Simulation summary

triclinic C$_{36}$H$_{34}$N$_2$NiO$_6$(01-1) surface (space group P-1), H termination above H (out of C$_2$OH), H, CH, H, H (out of CH$_2$), C$_2$H (out of C$_3$H$_2$), C (out of CN), N (out of CN), CH (out of C$_3$H$_2$), CH (out of CH$_2$), H, C, C$_2$O (out of C$_2$OH) and 3 H by r2SCAN+rVV10 => atom-projected moment m of the Ni atoms closest to the surface 1.64 Bohr magnetons
orthorhombic Zn$_2$Ni$_{11}$O$_{13}$(011) surface (space group Immm), half a layer of Ni termination above O, Ni, O, Zn, O, Ni, O, Ni, O, Ni, O and Ni by r2SCAN+U => atom-projected moment m of the Ni atoms closest to the surface 1.52 Bohr magnetons
orthorhombic Rb$_2$NaCoF$_6$(110) surface (space group Immm), half a layer of Rb termination above F by r2SCAN+U => atom-projected moment m of the Co atoms closest to the surface 3.11 Bohr magnetons
Fe2Al (space group P-3m1), (01-11) surface, ending in Fe over Al by r2SCAN meta-GGA => atom-projected moment m of the Fe atoms closest to the surface 2.72 Bohr magnetons
tetragonal Ag$_2$VF$_6$(001) surface (space group P4$_2$/mnm), Ag termination above 2 F by r2SCAN+U => atom-projected moment m of the V atoms closest to the surface 0.78 Bohr magnetons
monoclinic AgSbAsO$_6$(11-2) surface (space group C2/c), O termination above O and O by r2SCAN meta-GGA => atom-projected moment m of the Ag atoms closest to the surface 0.41 Bohr magnetons
tetragonal LuFe$_2$Si$_2$(101) surface (space group I4/mmm), half a layer of Lu termination above Fe by r2SCAN meta-GGA => atom-projected moment m of the Fe atoms closest to the surface 2.44 Bohr magnetons
2H-BaMnO$_3$(10-10) surface (space group P6$_3$/mmc), Ba termination above O by r2SCAN+U => atom-projected moment m of the Mn atoms closest to the surface 2.52 Bohr magnetons